Calculated properties

Compound, Symmetry, Functional, Volume of the unit cell (Z = 4) [Å³]
LaOH, F-43m, MACE-MPA-0 (machine-learned potential), 178.4